Pt2IrO6 (P2/m) by r²SCAN (remark: the magnetic order is undecided) => total spin moment 0.25 μB/formula unit
tetragonal Li₂UPd₂ (I4/mmm) by r²SCAN => total spin moment 0.00 μB/formula unit
tetragonal AgCuZnSnTe₄ (I-4) by r²SCAN => total spin moment 0.00 μB/formula unit
AlB2-type ScZn₂ by r²SCAN => total spin moment 0.00 μB/formula unit